{"compound": "configuration 108426 of the +1 charge state of the defect formed in silicon by removing 1 host atom(s) and introducing 3 hydrogen atom(s)", "method": "PBEsol", "E − E_start [eV]": -1.23}